First-principles data

## Bi14MoO24 (I4/m)
r2SCAN shifted to the HSE06 gap + SOC results
calculated E_onset − Eg: 0.19 eV
optical absorption edge at 10 μm⁻¹ (direct transitions only): 1.00 eV
absorption coefficient at 589 nm from direct transitions: 4.5 per μm
photovoltaic efficiency limit of a 0.5 μm film from direct optical transitions: 17.3 %